Calculated properties

compound  symmetry  method  result
CoAlSi  F-43m, No. 216  r2SCAN  unit cell volume (Z = 4) 161.9 Å³; volume per atom 13.49 Å³
AgBI4  Cmcm, No. 63  r2SCAN  volume of the conventional unit cell 823.9 Å³; number of formula units Z 4; volume per atom 34.33 Å³
LiK2AlCl6  Fm-3m, No. 225  r2SCAN  cell volume V (40 atoms) 920.0 Å³
gamma′-Ni3Ga  -  HSE06  conventional cell volume 45.15 Å³; number of atoms in the cell 4; volume per atom 11.29 Å³
In2Ge2ScGaTe6  C2, No. 5  PBEsol  unit cell volume 658.7 Å³; number of atoms in the cell 24
quadruple perovskite CaPd3V4O12  -  r2SCAN  unit-cell volume (Z = 2) 403.6 Å³
Y5Co4  C2/m  r2SCAN  unit-cell volume 394.2 Å³; number of formula units Z 2; volume per atom 21.90 Å³
TiIrSi2  P21/m  PBEsol  unit cell volume 111.6 Å³; number of atoms in the cell 8
Sc6Ga2O  Fm-3m, No. 225  SCAN+rVV10  volume of the conventional unit cell 663.1 Å³; number of atoms in the cell 36
MgNiS2  Fd-3m, No. 227  LDA  cell volume (Z = 16) 933.1 Å³
Co4AlSi2P  P1, No. 1  PBE  cell volume V (8 atoms) 88.72 Å³; volume per atom 11.09 Å³
Sr15HgW8O40  P1, No. 1  r2SCAN  volume of the unit cell (Z = 1) 887.7 Å³; volume per atom 13.87 Å³
KO3I  P21/m, No. 11  PBEsol  conventional cell volume 188.8 Å³; number of formula units Z 2
HgPtO2  P21/c, No. 14  r2SCAN  unit-cell volume (Z = 2) 119.8 Å³
hcp terbium  P63/mmc, No. 194  PBEsol  conventional cell volume (2 atoms) 58.11 Å³; volume per atom 29.06 Å³
SrPd9Hg2  I4/mmm, No. 139  r2SCAN  unit cell volume (Z = 2) 406.3 Å³
C12H26N6O8  P-1, No. 2  r²SCAN+rVV10  unit cell volume (52 atoms) 406.1 Å³
Nb4Fe2Ge  Cmmm, No. 65  r2SCAN  unit-cell volume (Z = 2) 216.9 Å³
PbSiGe2  P3m1, No. 156  PET-OMAD-S (machine-learned potential)  unit-cell volume (4 atoms) 104.0 Å³
K2SiF2Cl4  C2/m, No. 12  WC  unit cell volume (Z = 2) 402.4 Å³; volume per atom 22.36 Å³
Zr7Mo  I4/mmm, No. 139  PET-OMat-S (machine-learned potential)  unit cell volume (16 atoms) 348.3 Å³; volume per atom 21.77 Å³
AgHg2AlTe4  I-42m, No. 121  r²SCAN+rVV10  unit cell volume (16 atoms) 519.2 Å³
LuYPd2  Fm-3m, No. 225  r2SCAN  volume of the unit cell 330.7 Å³; number of atoms in the cell 16
Lu4PO4Cl  C2/m  SevenNet-0 (machine-learned potential)  cell volume (20 atoms) 331.1 Å³; volume per atom 16.55 Å³